Computed values

formula & symmetry & case & theory & calculated electronic band gap [eV] \\
\hline
Nb5In & P4/mmm & +1.2% biaxial strain in the (001) plane & HSE06 & 0.0 \\
CrCs$_{2}$BrCl$_{5}$ & Fmm2 & - & HSE06 & 0.3 \\
ZnPb$_{5}$Se$_{6}$ & C2/m & +1% [001] uniaxial strain & GW (G₀W₀@HSE06) & 1.1 \\
PtSrBaO$_{3}$ & C2/m & - & HSE06 & 2.2 \\